crystal & symmetry & case & theory & result \\
\hline
C$_6$H$_4$BrNO$_3$ & P2$_1$/c & - & r²SCAN+rVV10 & computed minimum direct band gap 1.672 eV \\
CdCsLaTe$_3$ & Cmcm & uniaxial strain ε = +0.75% along [100] & HSE06 hybrid DFT & computed minimum direct band gap 2.502 eV; strain-induced change in total energy 0.248 meV/atom; uniaxial stress (tension positive) 0.281 GPa \\